First-principles data

We ran DFT-r2SCAN on ZrNb₃Co₈ in P3m1 and found that its N(E_F) is 0.83 per eV per atom. We ran r²SCAN+U on Li₂HgMnCl₆ in R3 and found that its energy above hull (E_hull) is 32 meV atom⁻¹, its ρ_calc is 3.75 g/cc and its SOC-corrected formation energy is -1.517 eV per atom. We ran DFT-r2SCAN on the (0001) face of Nb₁₃VAlB₃₀ in P6̄m2 and found that its vacuum work function is 3.98 eV. We ran DFT-r2SCAN on Mg₂InGa₈ in P4/mmm and found that its K_0 is 54 GPa. We ran DFT-r2SCAN on Hg2(HF2)F4 in C2/m and found that its interband ε_2 at 0.5 eV is 0.00, its interband ε_2 at 0.75 eV is 0.01, its interband ε_2 at 1 eV is 0.83, its interband ε_2 at 1.25 eV is 1.2, its interband ε_2 at 1.5 eV is 0.66 and its interband ε_2 at 2 eV is 0.28. We ran DFT-r2SCAN on CuAu₂Zn₆ in Immm and found that its R(450 nm) is 63 %, its R(550 nm) is 81 %, its R(633 nm) is 84 % and its R(650 nm) is 84 %. When RbAlSe2 in R-3m is calculated with BEEF-vdW, the K_0 is 40 GPa. We ran DFT-r2SCAN on Sr₂ZnF₆ in P2₁/c and found that its volume per atom is 14.8 Å³/atom. We ran DFT-r2SCAN on Y2S2Se in Immm and found that its electron band mass is 0.47 mₑ. We ran DFT-r2SCAN on Pd₆AlGe in P4/mmm and found that its interband ε_2 at 3 eV is 15 and its interband ε_2 at 5 eV is 5.8. When zirconium diarsenide (ZrAs₂) in Pnma is calculated with DFT-r2SCAN, the superconducting Tc (mu* = 0.10) is 0.00 K and the superconducting Tc (mu* = 0.16) is 0.00 K. We ran DFT-HSE06 on magnesium metastannate (MgSnO₃) in P2₁/m (uniaxial strain ∥ [010]: -2.4%) and found that its lowest zone-center optical phonon frequency (negative if imaginary) is 94.52 cm-1.